First-principles data

Ag14Mg2Te9 [P-1] by r2SCAN+rVV10 -> field gradient Vzz (Mg) -0.29 ×10²¹ V/m², field gradient's asymmetry (Mg) 0.77, quadrupole coupling size (Mg) 1.40 MHz, highest NQR line (Mg) 0.385 MHz